Computed values

Crystal & Symmetry & Method & Unit-cell volume (16 atoms) [Å³] \\
\hline
CsInTe$_{2}$ & C2/c & r2SCAN & 728.3 \\